Calculated properties

1. BaSnS3 in C2/m: HSEsol lowest optical phonon at the zone centre (negative if imaginary) 47.77 cm⁻¹
2. YBaCuFeO₅ in P4mm, tetragonal, under uniaxial strain of +1% in the [001] direction: PBEsol (remark: not the ground state) lowest optical phonon at the zone centre (negative if imaginary) 86.19 cm⁻¹
3. CaZn₂AlSi in I4̄m2, tetragonal: HSE06 lowest optical phonon at the zone centre (negative if imaginary) 100.4 cm⁻¹
4. YScO2H2 in P-4m2: PBEsol lowest optical phonon at the zone centre (negative if imaginary) 122.0 cm⁻¹, mean electronic relative permittivity 5.519, long-wavelength refractive index (mean over directions) 2.349, birefringence (extraordinary less ordinary index) -0.009
5. MoSi2-type Ti₂Pd in I4/mmm, tetragonal, -3% (100) biaxial strain: r2SCAN lowest optical phonon at the zone centre (negative if imaginary) 157.9 cm⁻¹
6. Ca2GeO4 in Pbam, on the lattice of Ca2SnO4: r2SCAN lowest optical phonon at the zone centre (negative if imaginary) -172.9 cm⁻¹, mean electronic relative permittivity 3.758, long-wavelength refractive index (mean over directions) 1.939
7. InGaAl2Sb4 in P-4m2: LDA lowest optical phonon at the zone centre (negative if imaginary) 41.19 cm⁻¹
8. TiCoPtAl in F4̄3m, cubic: PET-OMat-S (machine-learned potential) lowest optical phonon at the zone centre (negative if imaginary) 140.3 cm⁻¹
9. HfZrTa₂Ge₂ in I4mm, tetragonal, under uniaxial strain of -1% in the [110] direction: r2SCAN lowest optical phonon at the zone centre (negative if imaginary) 101.2 cm⁻¹
10. NaLi2Zr3Rh3Sn3 in Imm2, at 9 GPa: PBEsol lowest optical phonon at the zone centre (negative if imaginary) 106.4 cm⁻¹
11. CaYC₄ in Cmmm, orthorhombic: PBEsol lowest optical phonon at the zone centre (negative if imaginary) 95.28 cm⁻¹
12. CsRbH₂S₂ in Pm, monoclinic: HISS lowest optical phonon at the zone centre (negative if imaginary) 30.61 cm⁻¹